Calculations on Zr4GaSi (I422) (at 1.5 GPa) with LDA yield a density of states N(E) averaged over approximately E_F ± 0.2 eV of 0.775 states/eV per atom.

Calculations on Ba3SrNb2O9 (P-3m1) with HSE06 yield a theoretical band gap E_g of 4.45 eV.

Calculations on ZrNiC (P-62m, hexagonal) with r2SCAN yield a formation energy per atom of -0.34 eV/atom.

With r2SCAN, we obtain for Li2LaIO6 (R-3, rhombohedral) an electron mass m* in the basal (ab) plane of 1.8 m0 and an electron effective mass along [001] of 0.93 m0.

Calculations on Rb2MnI2Cl4 (I4/mmm, tetragonal) with r²SCAN+U+rVV10 yield a magnetic moment of 0.33 μB per atom.

With WC, we obtain for Sc2Ni8ZnAu (P-4m2, tetragonal) (periodic 1/1 multilayer) (remark: doubtful: it includes the strain energy of another functional's geometry) a formation energy per atom of -0.42 eV/atom.

Calculations on Rb4KMg3F12 (Im-3m, cubic) with HSE06 yield a theoretical band gap E_g of 0.00 eV.

Calculations on In(101) on Mo2N(001) (anti-anatase structure) with r²SCAN+rVV10 yield a work of separation W_sep of 2.04 J/m2, a work of adhesion (capped at twice the metal surface energy) of 1.03 J/m2, an equilibrium wetting angle θ_eq of 0 ° and a vertical distance across the interface of 2.10 Å.

Calculations on Pd4Pt3Ag (C2/m, monoclinic) with r2SCAN yield a plasma energy ħω_p of 4.08 eV, an rms band velocity at the Fermi level of 2.72 ×10⁵ m/s, a ρ·λ of 10.6 ×10⁻¹⁶ Ω m², a ħω_p,min of 3.86 eV, a largest intraband plasma frequency of 4.33 eV and a figure of merit ρλ along the optimal transport axis of 9.38 ×10⁻¹⁶ Ω m².

Calculations on monoclinic CaGe2O5 with MS1 yield a theoretical smallest direct gap of 3.167 eV.

With r²SCAN0, we obtain for LuAG (lutetium aluminum garnet) a volume of 10.4 A^3/atom.

With r²SCAN + spin-orbit coupling, we obtain for p-type carriers in Ge4SeS3 (P-1, triclinic) (remark: The undoped crystal's own electrons and holes change the coefficient by 10 μV/K or more up to 10¹⁸ per cm³ at 900 K, and the second set's often at heavier doping and lower temperature too. Those values hang on the gap, and on giving electrons and holes the same relaxation time. r2SCAN usually makes a gap too narrow. HSE06 gives these bands a gap of 1.60 eV) a maximum S²σ/τ at room temperature for abs(S) ≥ 100 μV/K of 7.1 ×10¹⁰ W/(m K² s).

Calculations on Hf5TiN5 (C2/m, monoclinic) with r2SCAN yield a Bader volume averaged over Hf sites of 13.3 Å3, a Bader volume averaged over Ti sites of 8.6 Å3 and a Bader volume averaged over N sites of 12.0 Å3.

Calculations on NaAlS2 (R-3m) with PBEsol yield a volume of 17.7 A^3/atom.

Calculations on Mn4Ir7Ge6 (Im-3m, cubic) with r2SCAN yield a shear elastic modulus of 86.0 GPa, a Young's modulus E of 225 GPa, a Poisson's ratio (μ) of 0.31, a density ρ of 12.8 g/cc, a B of 193 GPa and a universal anisotropy index A^U of 0.19.

With PET-OMat-S (machine-learned potential), we obtain for BaPtZn (P63/mmc) (+2% uniaxial strain along [11-20]) a strain-induced change in total energy of 1.245 meV per atom and a uniaxial stress (tension positive) of 0.770 GPa.

With SOGGA, we obtain for TaTiZn4 (Pmmm, orthorhombic) a theoretical band gap E_g of 0.00 eV.

With r²SCAN+rVV10, we obtain for a film of TiN(001) on SrF2(111) (remark: this method failed a lab check: a work of adhesion's change between two substrates) a work of separation W_sep of 0.48 J/m2, a work of adhesion (capped at twice the metal surface energy) of 0.48 J/m2 and an equilibrium wetting angle θ_eq of 137 °.

With r²SCAN+rVV10, we obtain for La2Mg2Sb3 (C2/m, monoclinic) a stiffness matrix element C46 of 3.3 GPa.

With the RPA on formation and cohesion (on r²SCAN's orbitals), we obtain for CaNiAl2 (Cmcm) a ΔE_f^RPA of -0.45 eV/atom and an atomisation energy per atom within the random phase approximation (RPA) of 3.51 eV/atom.

With r2SCAN, we obtain for MoZnSn4 (I4/mcm, tetragonal) a Mo 4d orbital occupancy per atom of 5.7, an E_F-referenced center of mass of the occupied Mo 4d partial DOS of -1.66 eV, a Zn 3d orbital occupancy per atom of 10, an E_F-referenced center of mass of the occupied Zn 3d partial DOS of -7.07 eV, a Sn 5s orbital occupancy per atom of 1.5 and an E_F-referenced center of mass of the occupied Sn 5s partial DOS of -6.94 eV.

Calculations on HfZrGe2O8 (I-4m2, tetragonal) with r2SCAN (remark: without LO-TO splitting) yield a highest-frequency Γ mode without LO–TO splitting of 915 1/cm.

With r2SCAN, we obtain for HoTmO2(OH)2 (Pm, monoclinic) a hole effective mass along the a axis of 0.85 m0, a b-axis hole effective mass of 1.4 m0 and an out-of-plane hole effective mass (⊥ ab) of 18 m0.

Calculations on ZnPt3O4 (P-43n, cubic) with r2SCAN yield a density ρ of 12.65 g/cc, a ΔE vs. competing phases of 170 meV per atom, an E_coh of 4.34 eV/atom and a DOS at the Fermi level of 0.32 per eV per atom.